Computed values

According to r²SCAN, Reuss's bound at 300 K, cubic Al16Sb15Si (I-43m) has a r2SCAN Reuss-averaged bulk modulus at 300 K of 54.8 GPa.
According to r²SCAN, Reuss's bound at 300 K, hexagonal BaGdGe2Zn2 (P63/mmc) has a r2SCAN Reuss-averaged bulk modulus at 300 K of 58.7 GPa.
At the r²SCAN, Reuss's bound at 300 K level, Pt2HfO6 (P42/mnm) shows a r2SCAN Reuss-averaged bulk modulus at 300 K of 238.2 GPa.
According to r²SCAN, Reuss's bound at 300 K, orthorhombic BeO3Si (Ibam) has a r2SCAN Reuss-averaged bulk modulus at 300 K of 87.8 GPa.